| Compound | Symmetry | Theory | Result |
|---|---|---|---|
| GeNbTe | P4/nmm | r2SCAN+rVV10 | V_zz(Ge) -13.1 ×10²¹ V/m²; EFG asymmetry parameter η at the Ge site 0.00; size of the Ge NMR quadrupolar coupling C_Q 61.9 MHz; highest Ge NQR frequency 10.3 MHz; V_zz(Nb) -2.52 ×10²¹ V/m²; EFG asymmetry parameter η at the Nb site 0.00 |
| KBi3O4Cl2 | Amm2, #38 | DFT-r2SCAN | V_zz(K) 0.52 ×10²¹ V/m²; EFG asymmetry parameter η at the K site 0.13; size of the K NMR quadrupolar coupling C_Q 0.764 MHz; highest K NQR frequency 0.383 MHz; V_zz(O) -7.72 ×10²¹ V/m²; EFG asymmetry parameter η at the O site 0.18 |
| Ni8InSn2 | Immm, #71 | DFT-r2SCAN | V_zz(In) -3.64 ×10²¹ V/m²; EFG asymmetry parameter η at the In site 0.42; size of the In NMR quadrupolar coupling C_Q 67.9 MHz; highest In NQR frequency 11.2 MHz; V_zz(Sn) -8.87 ×10²¹ V/m²; EFG asymmetry parameter η at the Sn site 0.18 |
| La2Rh4ZnP3 | P-4m2, #115 | DFT-r2SCAN | V_zz(La) -1.97 ×10²¹ V/m²; EFG asymmetry parameter η at the La site 0.78; size of the La NMR quadrupolar coupling C_Q 9.81 MHz; highest La NQR frequency 1.96 MHz; V_zz(Zn) 1.35 ×10²¹ V/m²; EFG asymmetry parameter η at the Zn site 0.00 |